Task: estimate the r²SCAN result for C2LaNi (space group No. 9).
Answer: La-site Vzz 5.34 ×10²¹ V/m², EFG asymmetry parameter η at the La site 0.52, unsigned quadrupole coupling constant (QCC) of La 26.6 MHz, highest La NQR frequency 5.54 MHz, Ni-site Vzz -1.56 ×10²¹ V/m² and EFG asymmetry parameter η at the Ni site 0.92

Q: What does r²SCAN give for Ag3MgPd12 (space group No. 123)?
A: The Mg-site Vzz is -0.09 ×10²¹ V/m², the EFG asymmetry parameter η at the Mg site is 0.00, the unsigned quadrupole coupling constant (QCC) of Mg is 0.451 MHz and the highest Mg NQR frequency is 0.135 MHz.

Task: estimate the r2SCAN+rVV10 result for AsBaCu (space group No. 194).
Answer: Ba-site Vzz -7.12 ×10²¹ V/m², EFG asymmetry parameter η at the Ba site 0.00, unsigned quadrupole coupling constant (QCC) of Ba 40.6 MHz, highest Ba NQR frequency 20.3 MHz, Cu-site Vzz 11.3 ×10²¹ V/m² and EFG asymmetry parameter η at the Cu site 0.00

Q: What does r2SCAN+U give for Ca2MnTiO6 (space group I4/m)?
A: The Ca-site Vzz is -3.09 ×10²¹ V/m², the EFG asymmetry parameter η at the Ca site is 0.00, the unsigned quadrupole coupling constant (QCC) of Ca is 3.05 MHz, the highest Ca NQR frequency is 0.654 MHz, the Mn-site Vzz is 0.67 ×10²¹ V/m² and the EFG asymmetry parameter η at the Mn site is 0.00.

Q: What does r2SCAN+rVV10 give for Ba2NpS6 (space group P42/nmc)?
A: The Ba-site Vzz is 6.60 ×10²¹ V/m², the EFG asymmetry parameter η at the Ba site is 0.37, the unsigned quadrupole coupling constant (QCC) of Ba is 37.7 MHz and the highest Ba NQR frequency is 19.3 MHz.

Q: What does r2SCAN+rVV10 give for C9H7NO4 (space group No. 4)?
A: The N-site Vzz is -2.44 ×10²¹ V/m², the EFG asymmetry parameter η at the N site is 0.13, the unsigned quadrupole coupling constant (QCC) of N is 1.21 MHz and the highest N NQR frequency is 0.945 MHz.

Q: What does r²SCAN give for CoNV3 (space group No. 63)?
A: The Co-site Vzz is -5.13 ×10²¹ V/m², the EFG asymmetry parameter η at the Co site is 0.35, the unsigned quadrupole coupling constant (QCC) of Co is 52.1 MHz, the highest Co NQR frequency is 11.0 MHz, the N-site Vzz is -0.71 ×10²¹ V/m² and the EFG asymmetry parameter η at the N site is 0.02.

Task: estimate the r²SCAN result for GaZn3 (space group No. 139).
Answer: Ga-site Vzz 0.73 ×10²¹ V/m², EFG asymmetry parameter η at the Ga site 0.00, unsigned quadrupole coupling constant (QCC) of Ga 3.01 MHz and highest Ga NQR frequency 1.50 MHz

Q: What does r²SCAN give for KPO2F2 (space group Pnma)?
A: The K-site Vzz is 1.29 ×10²¹ V/m², the EFG asymmetry parameter η at the K site is 0.51, the unsigned quadrupole coupling constant (QCC) of K is 1.88 MHz, the highest K NQR frequency is 0.979 MHz, the P-site Vzz is -10.4 ×10²¹ V/m² and the EFG asymmetry parameter η at the P site is 0.47.

Q: What does r2SCAN+rVV10 give for C6H2Cl4 (space group No. 14)?
A: The H-site Vzz is 2.81 ×10²¹ V/m², the EFG asymmetry parameter η at the H site is 0.08, the unsigned quadrupole coupling constant (QCC) of H is 0.194 MHz and the highest H NQR frequency is 0.150 MHz.

Task: estimate the r2SCAN+rVV10 result for Cs2Pb2S2Se (space group No. 12).
Answer: Se-site Vzz 34.3 ×10²¹ V/m², EFG asymmetry parameter η at the Se site 0.26, S-site Vzz -6.87 ×10²¹ V/m², EFG asymmetry parameter η at the S site 0.86, unsigned quadrupole coupling constant (QCC) of S 11.5 MHz and highest S NQR frequency 6.44 MHz

Q: What does r²SCAN give for Ag2F2ITl (space group No. 11)?
A: The F-site Vzz is -0.81 ×10²¹ V/m² and the EFG asymmetry parameter η at the F site is 0.37.

Task: estimate the r²SCAN result for C2S3Sc6Se (space group No. 12).
Answer: C-site Vzz -0.42 ×10²¹ V/m², EFG asymmetry parameter η at the C site 0.30, Se-site Vzz 4.23 ×10²¹ V/m² and EFG asymmetry parameter η at the Se site 0.33

Q: What does r²SCAN give for Y2Al2SnSi (space group Amm2)?
A: The Al-site Vzz is -1.66 ×10²¹ V/m², the EFG asymmetry parameter η at the Al site is 0.56, the unsigned quadrupole coupling constant (QCC) of Al is 5.90 MHz, the highest Al NQR frequency is 1.68 MHz, the Sn-site Vzz is -9.68 ×10²¹ V/m² and the EFG asymmetry parameter η at the Sn site is 0.98.

Q: What does r²SCAN give for Au6Ba2La (space group No. 191)?
A: The Ba-site Vzz is 3.85 ×10²¹ V/m², the EFG asymmetry parameter η at the Ba site is 0.00, the unsigned quadrupole coupling constant (QCC) of Ba is 22.0 MHz, the highest Ba NQR frequency is 11.0 MHz, the La-site Vzz is -3.36 ×10²¹ V/m² and the EFG asymmetry parameter η at the La site is 0.00.

Q: What does r²SCAN give for wurtzite-stannite Cu2GeHgS4?
A: The Cu-site Vzz is 1.25 ×10²¹ V/m², the EFG asymmetry parameter η at the Cu site is 0.85, the unsigned quadrupole coupling constant (QCC) of Cu is 6.65 MHz, the highest Cu NQR frequency is 3.71 MHz and the Ge-site Vzz is 0.56 ×10²¹ V/m².

Task: estimate the r²SCAN result for CrGe (space group No. 198).
Answer: Cr-site Vzz 0.87 ×10²¹ V/m², EFG asymmetry parameter η at the Cr site 0.27, unsigned quadrupole coupling constant (QCC) of Cr 3.15 MHz, highest Cr NQR frequency 1.60 MHz, Ge-site Vzz -8.94 ×10²¹ V/m² and EFG asymmetry parameter η at the Ge site 0.44

Q: What does r²SCAN give for Fe2HfP2 (space group No. 139)?
A: The Hf-site Vzz is -11.3 ×10²¹ V/m², the EFG asymmetry parameter η at the Hf site is 0.00, the unsigned quadrupole coupling constant (QCC) of Hf is 918 MHz, the highest Hf NQR frequency is 197 MHz, the Fe-site Vzz is -0.15 ×10²¹ V/m² and the EFG asymmetry parameter η at the Fe site is 0.00.

Task: estimate the r²SCAN result for Ca3Ga3Pd (space group No. 12).
Answer: Pd-site Vzz 3.69 ×10²¹ V/m², EFG asymmetry parameter η at the Pd site 0.01, unsigned quadrupole coupling constant (QCC) of Pd 58.9 MHz and highest Pd NQR frequency 17.7 MHz

Task: estimate the r²SCAN result for As2BrLa5O10 (space group No. 12).
Answer: As-site Vzz -25.5 ×10²¹ V/m², EFG asymmetry parameter η at the As site 0.18, unsigned quadrupole coupling constant (QCC) of As 192 MHz, highest As NQR frequency 96.3 MHz, Br-site Vzz 7.75 ×10²¹ V/m² and EFG asymmetry parameter η at the Br site 0.74

Task: estimate the r²SCAN result for TiVPd4 (space group Pmmm).
Answer: Ti-site Vzz -1.77 ×10²¹ V/m², EFG asymmetry parameter η at the Ti site 0.80, unsigned quadrupole coupling constant (QCC) of Ti 10.6 MHz, highest Ti NQR frequency 2.11 MHz, V-site Vzz 2.38 ×10²¹ V/m² and EFG asymmetry parameter η at the V site 0.58

Task: estimate the r²SCAN result for CsLaO8S2 (space group No. 14).
Answer: Cs-site Vzz -4.11 ×10²¹ V/m², EFG asymmetry parameter η at the Cs site 0.84, unsigned quadrupole coupling constant (QCC) of Cs 0.341 MHz, highest Cs NQR frequency 0.067 MHz, La-site Vzz -6.18 ×10²¹ V/m² and EFG asymmetry parameter η at the La site 0.65

Task: estimate the r²SCAN result for As2FeIrRb (space group No. 119).
Answer: As-site Vzz 5.99 ×10²¹ V/m², EFG asymmetry parameter η at the As site 0.55, unsigned quadrupole coupling constant (QCC) of As 45.0 MHz and highest As NQR frequency 23.6 MHz

Q: What does r2SCAN+rVV10 give for S5SbSnSr2 (space group No. 36)?
A: The Sn-site Vzz is -9.85 ×10²¹ V/m², the EFG asymmetry parameter η at the Sn site is 0.74, the Sb-site Vzz is 17.3 ×10²¹ V/m², the EFG asymmetry parameter η at the Sb site is 0.55, the unsigned quadrupole coupling constant (QCC) of Sb is 227 MHz and the highest Sb NQR frequency is 64.7 MHz.

Task: estimate the r2SCAN+rVV10 result for La6PdTe2 (space group No. 189).
Answer: Pd-site Vzz 12.3 ×10²¹ V/m², EFG asymmetry parameter η at the Pd site 0.06, unsigned quadrupole coupling constant (QCC) of Pd 196 MHz, highest Pd NQR frequency 58.8 MHz, Te-site Vzz -7.19 ×10²¹ V/m² and EFG asymmetry parameter η at the Te site 0.03

Q: What does r²SCAN give for Hf2N (space group No. 166)?
A: The Hf-site Vzz is -3.00 ×10²¹ V/m², the EFG asymmetry parameter η at the Hf site is 0.00, the unsigned quadrupole coupling constant (QCC) of Hf is 244 MHz, the highest Hf NQR frequency is 52.3 MHz, the N-site Vzz is 0.17 ×10²¹ V/m² and the EFG asymmetry parameter η at the N site is 0.00.

Task: estimate the r²SCAN result for BPdPt (space group No. 43).
Answer: Pd-site Vzz -2.44 ×10²¹ V/m², EFG asymmetry parameter η at the Pd site 0.56, unsigned quadrupole coupling constant (QCC) of Pd 38.9 MHz, highest Pd NQR frequency 11.1 MHz, B-site Vzz -0.49 ×10²¹ V/m² and EFG asymmetry parameter η at the B site 0.80

Q: What does r²SCAN give for Y4Cu2Ga5 (space group P2/m)?
A: The Cu-site Vzz is 5.14 ×10²¹ V/m², the EFG asymmetry parameter η at the Cu site is 0.54, the unsigned quadrupole coupling constant (QCC) of Cu is 27.4 MHz and the highest Cu NQR frequency is 14.3 MHz.

Q: What does r²SCAN give for BaGe2IrSn (space group No. 107)?
A: The Ba-site Vzz is 1.34 ×10²¹ V/m², the EFG asymmetry parameter η at the Ba site is 0.00, the unsigned quadrupole coupling constant (QCC) of Ba is 7.63 MHz, the highest Ba NQR frequency is 3.82 MHz, the Sn-site Vzz is -14.8 ×10²¹ V/m² and the EFG asymmetry parameter η at the Sn site is 0.00.

Q: What does r2SCAN+rVV10 give for TiTeSe (space group C2/m)?
A: The Ti-site Vzz is -2.25 ×10²¹ V/m², the EFG asymmetry parameter η at the Ti site is 0.18, the unsigned quadrupole coupling constant (QCC) of Ti is 13.4 MHz, the highest Ti NQR frequency is 2.87 MHz, the Te-site Vzz is -12.2 ×10²¹ V/m² and the EFG asymmetry parameter η at the Te site is 0.97.

Q: What does r²SCAN give for Y2Ru2Al (space group Immm)?
A: The Al-site Vzz is 4.09 ×10²¹ V/m², the EFG asymmetry parameter η at the Al site is 0.53, the unsigned quadrupole coupling constant (QCC) of Al is 14.5 MHz and the highest Al NQR frequency is 4.15 MHz.

Task: estimate the r²SCAN result for CuGaTi (space group No. 187).
Answer: Ti-site Vzz -6.01 ×10²¹ V/m², EFG asymmetry parameter η at the Ti site 0.06, unsigned quadrupole coupling constant (QCC) of Ti 35.9 MHz, highest Ti NQR frequency 7.69 MHz, Cu-site Vzz 2.36 ×10²¹ V/m² and EFG asymmetry parameter η at the Cu site 0.02